First-principles data

With r²SCAN, we obtain for Mg2Cd2SeS3 (Pmm2) a unit cell volume of 157.8 Å³ and a number of formula units Z of 1.
With r2SCAN+rVV10, we obtain for InN (R3m) a unit cell volume (hexagonal axes, 18 atoms) of 278.6 Å³.
With PBE+D3, we obtain for CaCdCl4 (C2/m) a unit cell volume of 315.3 Å³ and a number of formula units Z of 2.
Calculations on HfPt4Se9Te (P3m1) with rVV10 yield a unit cell volume (Z = 1) of 347.6 Å³.